BaCu2CrS4 [I222]
functional: hybrid DFT (HSE06)
high-frequency relative permittivity: 6.77
optical refractive index: 2.60
optical anisotropy Δn: 0.274
R (below Eg): 0.198
electronic polarisability: 28.4 Å³ per formula unit

monoclinic Ga2TeSeS [Cc, #9]
functional: r2SCAN and r2SCAN+rVV10
high-frequency relative permittivity: 6.92
ε_ion: 3.73
optical refractive index: 2.63
optical anisotropy Δn: 0.142
R (below Eg): 0.202
electronic polarisability: 20.9 Å³ per formula unit

monoclinic zinc zirconium titanium nitride Zn16Zr15TiN32 [Pm, #6]
functional: DFT (r2SCAN)
high-frequency relative permittivity: 6.71
wavenumber of the lowest optical phonon at the Γ point: 67 1/cm
highest optical phonon frequency for q → 0 including the nonanalytic term: 759 1/cm
average frequency of the IR-active modes: 403 1/cm

Ca3Ga3TaSi2O14 [P321]
functional: r2SCAN0
high-frequency relative permittivity: 3.03

rhombohedral CaCrTi(PO4)3 [R3c, #161]
functional: hybrid DFT (HSE06)
high-frequency relative permittivity: 3.10
optical refractive index: 1.76
optical anisotropy Δn: 0.023
R (below Eg): 0.076
electronic polarisability: 22.4 Å³ per formula unit

monoclinic Tm2OS2 [P21/c, #14]
functional: DFT (r2SCAN)
high-frequency relative permittivity: 5.77
ε_ion: 10.6
optical refractive index: 2.40
optical anisotropy Δn: 0.087
R (below Eg): 0.170
electronic polarisability: 13.4 Å³ per formula unit

monoclinic rubidium indium sulfide RbIn5S8 [C2/m, #12]
functional: DFT (r2SCAN)
high-frequency relative permittivity: 6.18
ε_ion: 16.5
optical refractive index: 2.49
optical anisotropy Δn: 0.100
R (below Eg): 0.182
electronic polarisability: 51.1 Å³ per formula unit

ZnSnAs2 [I-42d]
functional: DFT (r2SCAN)
remark: a coarse k-mesh leaves it low
ion-clamped dielectric constant: 12.3
measured: electronic permittivity 13 (in the basal plane)